First-principles data

Fm-3m Au(100)/I4/mcm KN3(001) was studied in r2SCAN+rVV10, where its shortest distance across the interface equals 2.50 Å and its interfacial dipole shift equals 0.648 eV.
β-SeO2 (space group Pmc21) (at 300 K) was studied in r2SCAN+rVV10, where its lattice contribution to the thermal conductivity equals 1.9 W/mK, its κL (isotopically pure) equals 1.9 W/mK, its lattice contribution to the thermal conductivity with 100 nm grains equals 1.7 W/mK, its thermal diffusivity of the lattice equals 0.83 mm²/s, its ρc_v equals 2.26 MJ/(m³ K) and its heat-capacity-weighted anharmonic linewidth (% of frequency) equals 4.1.
The Ga_Ge defect in kyanite-type Al2GeO5 (Wyckoff site 2i, x = 0.21, y = 0.7, z = 0.07) was studied in r2SCAN with HSE06 band edges (remark: further charges may be stable), where its number of unpaired electrons (q = 0) equals 1 and its number of unpaired electrons (q = -1) equals 0.00.
K2SnSeTe (space group P21/m) (ε_[010] = +0.75%, uniaxial) was studied in r2SCANh, where its calculated minimum vertical band gap equals 1.683 eV.
Within r2SCAN+rVV10, Y6SnSi2Te3 (space group C2/m) is found to have a second-order elastic constant C44 of 63.3 GPa, a second-order elastic constant C55 of 35.3 GPa, a second-order elastic constant C66 of 29.4 GPa, a second-order elastic constant C15 of 14.4 GPa, a second-order elastic constant C25 of -7.1 GPa and a second-order elastic constant C35 of -7.6 GPa.
Sr5Cd3Sb3F7 (space group P4/nmm) was studied in r2SCAN+rVV10, where its ΔEf equals -2.73 eV atom⁻¹.
Mg2Ag3Sn (space group P2/m) was studied in DFT-r2SCAN, where its EFG tensor eigenvalue Vzz for Sn equals 5.79 ×10²¹ V/m² and its Sn-site field-gradient asymmetry parameter equals 0.93.
Within DFT-PBEsol, CeCo4B4-type YRh4B4 is found to have an ω_log of 18.1 meV, a clean-limit London penetration depth of 75 nm, a coherence length ξ of the defect-free superconductor of 17 nm, a relative width of the superconducting gap distribution on the Fermi surface of 39 % and a twice the first moment of the Eliashberg function α²F(ω) of 821 meV².
Within DFT-r2SCAN, Ac3LuO4Se2 (space group Cm) is found to have an atomic volume of 21.5 A^3/atom.
Y2NiAuGa4 (space group Amm2) was studied in DFT-r2SCAN, where its DOS at the Fermi level (SOC included) equals 0.24 per eV per atom.
Within MGGAC, Rb2MgIBr3 (space group Immm) (at 1.5 GPa) is found to have a strong optical absorption onset E_onset at 10 μm⁻¹ of 6.519 eV, a reflectance R at λ = 589 nm of 6.857 %, a refractive index n (λ = 589 nm) of 1.710, a 589 nm extinction coefficient of 0.000, a refractive index n (λ = 193 nm) of 2.179 and a 193 nm extinction coefficient of 0.133.
Ir3Pd (space group I4/mmm) was studied in DFT-r2SCAN, where its ΔEf equals 0.13 eV atom⁻¹.
Within r2SCAN with HSE06 band edges, a substitutional vanadium impurity at the Sb site in double perovskite Sr2SmSbO6 (remark: further charges may be stable) is found to have a zero-phonon energy for hole capture at a centre of charge -1 of 3.30 eV, a lattice reorganization energy λ (h⁺ capture, initial q = -1) of 0.86 eV, a mean energy of the phonons coupled to hole capture by a centre of charge -1 of 75 meV, a lower bound on the HR factor for hole capture at charge -1 of 11.5, a classical barrier height Eb for nonradiative h⁺ capture at q = -1 of 1.75 eV and an Eem (radiative h⁺ capture, initial charge -1) of 2.45 eV.
CoCuZnGa (space group F-43m) was studied in DFT-r2SCAN, where its net magnetic moment μ equals 0.00 μB/atom.
Si5CGe4 (space group I-4m2) (shear strain of +1.2% between the [110] and [001] directions) was studied in PET-OMAD-S (machine-learned potential), where its lowest optical phonon frequency at Γ (imaginary shown as negative) equals 75.09 cm^-1.
LaPSe (space group Pnma) was studied in r2SCAN+rVV10, where its second-order elastic constant C11 equals 141 GPa, its second-order elastic constant C12 equals 20.3 GPa, its second-order elastic constant C13 equals 44.9 GPa, its second-order elastic constant C22 equals 164 GPa, its second-order elastic constant C23 equals 37.2 GPa and its second-order elastic constant C33 equals 111 GPa.
Within DFT-r2SCAN, Ca3AlP3 (space group Cmce) (at 600 K) is found to have a median heat-carrier MFP of 17 nm, a median velocity of the phonons responsible for heat conduction of 3.5 km/s and a median τ of heat-carrying phonons of 4.6 ps.
Within DFT-r2SCAN, TiTaMo2Ge2 (space group P4mm) is found to have a near-Fermi-level density of states (DOS, window half-width ≈ 0.2 eV) of 0.698 states/eV per atom.
Ge20H46N2O2Zn2 (space group P-1) was studied in rVV10, where its hole conductivity effective mass (directional harmonic mean) equals 1.395 mₑ, its Hill shear modulus equals 3.73 GPa, its Young's modulus E in the Hill approximation equals 9.87 GPa and its VRH Poisson's ratio equals 0.324.
K3Zn(NO3)Cl4 (space group Pnma) was studied in r2SCAN shifted to the HSE06 gap, where its refractive index at 589 nm for light polarized along a equals 1.61, its b-axis refractive index at 589 nm equals 1.62 and its refractive index at 589 nm for light polarized along c equals 1.55.
A film, in (101) orientation, of GdCo2B2 (~10 Å thick, outermost Co replaced by Pt) was studied in DFT-PBEsol, where its calculated Eg equals 0.00 eV.
Within DFT-r2SCAN, LaRhIrO6 (space group P-31c) (at T = 300 K) is found to have a cubic-to-harmonic force ratio in percent at classical thermal displacements of 16, a percentage contribution of four-phonon processes to the scattering of heat-carrying phonons of 6 and an off-diagonal contribution to lattice thermal conductivity in percent of 5.
C23H15BrO (space group P21) was studied in r2SCAN+rVV10, where its me* (DOS) equals 11 mₑ, its conduction band effective density of states Nc at 300 K equals 8.8e+20 cm⁻³, its energy separation to the next conduction band equals 0.00 eV, its valence-band hole effective mass equals 2.5 mₑ, its mdh* equals 2.4 mₑ and its NV (300 K) equals 9.5e+19 cm⁻³.
Li3Ag6Au2 (space group C2/m) was studied in vdW-DF-cx, where its near-Fermi-level density of states (DOS, window half-width ≈ 0.4 eV) equals 0.264 states/eV per atom.